InGeMoO6 (P42nm) by HSE -> computed band gap 2.35 eV
Hf3Zr3BeGe2 (#189), partner: sapphire(0001) by r²SCAN -> work of adhesion to sapphire(0001) by r2SCAN 1.73 J/m², wetting ratio with sapphire(0001) by r2SCAN 0.43
BaTiIr (#129) by r²SCAN -> plasma frequency 2.26 eV, rms Fermi velocity 2.57 ×10⁵ m/s, resistivity times mean free path 25.8 ×10⁻¹⁶ Ω m², lowest plasma frequency 1.09 eV, highest plasma frequency 2.66 eV, resistivity times mean free path along best axis 18.6 ×10⁻¹⁶ Ω m²
γ-Sr2GeSe4, F_Se, 4b site (0.25, 0.08, 0.81), under growth conditions most favorable to the defect by r²SCAN+rVV10 with HSE06 band edges (remark: further charges may be stable) -> formation energy with Fermi level in mid gap 1.12 eV
CsLuCdTe3 (Cmcm) by r²SCAN + SOC -> undoped conductivity over relaxation time (a, 900 K) 0.00064 ×10¹⁸ per Ω m s, undoped conductivity over relaxation time (b, 900 K) 2.6e-05 ×10¹⁸ per Ω m s, undoped conductivity over relaxation time (c, 900 K) 0.00023 ×10¹⁸ per Ω m s
Ti2Pd3Ag (#99) by MACE-MPA-0 (machine-learned potential) (remark: without LO-TO splitting) -> highest zone-center phonon 223 cm-1
U2O2Cl5 (Cmmm) by GGA-PBEsol -> volume 25.8 Å³/atom
HfTi4Rh5 (#123) by r²SCAN -> unscreened plasma energy of free electrons 4.33 eV, least unscreened plasma energy over polarisations 2.80 eV, lowest plasmon 11.29 eV, sunlight absorbed by an opaque piece 43 %, daylight through a 10 nm film 30 %, width of hyperbolic range 0.00 eV
NaPO3NH3 (#173), V_Na by r²SCAN with HSE06 band edges (remark: further charges may be stable) -> unpaired electrons (charge 0) 1, unpaired electrons (charge -1) 0.00
C2H8ONI (P-1) by r²SCAN+rVV10 shifted to the HSE06 gap -> onset of direct absorption at 1 per μm 5.39 eV, computed onset above band gap 0.08 eV, onset of direct absorption at 10 per μm 5.86 eV, direct absorption at 589 nm 0.00 per μm, efficiency of an ideal solar cell 0.5 μm thick by direct absorption 0.0 %
TlBa2NbO6 (#87) by r²SCAN -> electron effective mass 0.35 m_e
Cu2SiS3 (Cmc21), S vacancy, site 8b at 0.16 0.18 0.38 by HSE (remark: further charges may be stable) -> transition level above valence band (0/-2) 1.77 eV, transition level below conduction band (0/-2) 0.69 eV
Cr3Se4 (P-3m1) by r²SCAN+rVV10 -> unscreened plasma energy of free electrons 1.50 eV, least unscreened plasma energy over polarisations 1.04 eV, lowest plasmon 19.74 eV, sunlight absorbed by an opaque piece 62 %, daylight through a 10 nm film 51 %, width of hyperbolic range 0.00 eV
Ca4MgB3N6 (#229) by r²SCAN -> field gradient Vzz (Ca) -3.11 ×10²¹ V/m², field gradient's asymmetry (Ca) 0.00, quadrupole coupling size (Ca) 3.07 MHz, highest NQR line (Ca) 0.657 MHz, field gradient Vzz (Mg) 0.00 ×10²¹ V/m², field gradient Vzz (B) -3.45 ×10²¹ V/m²
ZrZnIn (P63/mmc) by r²SCAN -> formation energy -0.19 eV/atom
ZnIrAsO6 (#163) by r²SCAN -> electrons per atom (filled shells, Zn 3d) 9.9, band centre from the Fermi level (filled shells, Zn 3d) -5.39 eV, electrons per atom (filled shells, Ir 5d) 6.4, band centre from the Fermi level (filled shells, Ir 5d) -4.24 eV, electrons per atom (filled shells, As 4s) 0.7, band centre from the Fermi level (filled shells, As 4s) -10.27 eV